Calculated properties

compound	space group	functional	slope of the CB edge energy vs. temperature at room temperature in a fixed cell [meV/K]	fixed-lattice zero-point renormalisation of the conduction band edge [meV]	CB edge energy shift ΔE_c at room temperature excluding lattice expansion [meV]
dizinc stannate	P4122, #91	r²SCAN	-0.20	-114	-146
Al3InAs4	P-43m, #215	r²SCAN	-0.20	-31	-76
ZnSr2S3	Pnma, #62	r²SCAN	-0.19	-66	-101